DFT results

1. CuAl₄ [Ccce]: vdW-DF unit cell volume (20 atoms) 359.9 Å³, volume per atom 18.00 Å³
2. Lu₃Pd₂Ga₉ [Immm]: DFT (r2SCAN) unit cell volume 485.8 Å³, number of atoms in the cell 28
3. cubic perovskite lanthanum aluminum oxide: DFT-PBEsol unit cell volume (Z = 1) 54.03 Å³, volume per atom 10.81 Å³
4. GdAc₄S₅ [I4/m]: r2SCAN+rVV10 cell volume V 535.8 Å³, number of atoms in the cell 20, volume per atom 26.79 Å³
5. AlB₂N₃ [P6₃/mcm]: rev-vdW-DF2 conventional cell volume (12 atoms) 131.8 Å³
6. Li₂Pd [P6₃/mmc]: DFT (r2SCAN) volume of the conventional unit cell 83.04 Å³, number of atoms in the cell 6
7. Zr₈N₂O [C2/m]: DFT-PBEsol unit cell volume 374.2 Å³, number of formula units Z 2, volume per atom 17.01 Å³
8. InGa₂AsTe₃ [Cm]: r2SCAN+rVV10 volume of the conventional unit cell (Z = 2) 421.4 Å³
9. Ca₂Rh₃PtSb₄ [P-4m2]: DFT (r2SCAN) volume of the conventional unit cell (10 atoms) 216.2 Å³, volume per atom 21.62 Å³
10. UZn₂Ge₂ [I4/mmm]: SevenNet-0 (machine-learned potential) conventional cell volume 186.1 Å³, number of atoms in the cell 10
11. PdMn₂B [Cmcm]: PET-OMat-S (machine-learned potential) (remark: not the ground state) conventional cell volume 177.0 Å³, number of formula units Z 4, volume per atom 11.06 Å³
12. SrAsP₂ [P-1]: OFR2 unit cell volume 184.5 Å³, number of formula units Z 2
13. ordered NiSn₁.₂₅Ge₀.₇₅ [P-43m]: MACE-MPA-0 (machine-learned potential) cell volume (12 atoms) 228.2 Å³, volume per atom 19.02 Å³
14. SnSi₃C₄ [P3m1]: PET-MAD-S 1.6 (machine-learned potential) unit cell volume 94.09 Å³, number of formula units Z 1, volume per atom 11.76 Å³
15. Au3In [Pm-3m]: DFT-PBEsol cell volume (4 atoms) 71.72 Å³
16. SrAgO₂ [P4/mmm]: DFT (r2SCAN) conventional cell volume 59.27 Å³, number of atoms in the cell 4
17. CoAl₃ [P4/mmm]: EAM (force field) volume of the conventional unit cell (Z = 1) 60.78 Å³
18. ordered Hf₀.₅Zr₀.₅N [P4/mmm]: DFT (LDA) unit cell volume (4 atoms) 45.22 Å³, volume per atom 11.30 Å³
19. Ti₃Mo₃Sb₂ [R32]: DFT-PBEsol volume of the conventional unit cell (hexagonal axes, Z = 3) 391.1 Å³
20. InGa3P2Sb2 [Cm]: MACE-MPA-0 (machine-learned potential) unit cell volume (16 atoms) 427.7 Å³, volume per atom 26.73 Å³
21. Ta₃Ge₅Si [C2]: PET-OMat-S (machine-learned potential) volume of the conventional unit cell (18 atoms) 291.0 Å³
22. YBiIn₂O₆ [Pmc2₁]: r2SCAN+rVV10 conventional cell volume 263.4 Å³, number of formula units Z 2
23. ZrIr₂Pt [P4/mmm]: OFR2 unit-cell volume (Z = 1) 62.00 Å³
24. Sn₂Ge₃S₂Se₃ [Cm]: DFT-PBEsol unit-cell volume 449.6 Å³, number of atoms in the cell 20
25. NbNi₅ [F-43m]: TM unit cell volume 276.4 Å³, number of atoms in the cell 24
26. A-type lanthanum(III) oxide: DFT (r2SCAN) volume of the unit cell (Z = 1) 81.90 Å³
27. Sc2ZrO [Cmmm]: hybrid DFT (HSE06) volume of the unit cell 141.5 Å³, number of atoms in the cell 8, volume per atom 17.69 Å³
28. NiIrSn₄ [P4/mmm]: DFT (r2SCAN) unit-cell volume 124.4 Å³, number of formula units Z 1
29. Nb₂Se [P4/nmm]: r2SCAN+D3(BJ) unit-cell volume (Z = 2) 112.4 Å³
30. La₃Ir₄Al₇ [C2/m]: DFT (r2SCAN) unit cell volume 538.2 Å³, number of formula units Z 2
31. Tl₃SiF₇ [P4/mbm]: DFT-PBEsol unit cell volume 359.2 Å³, number of formula units Z 2
32. β-tin silicon: DFT-PBEsol unit cell volume 60.39 Å³, number of atoms in the cell 4, volume per atom 15.10 Å³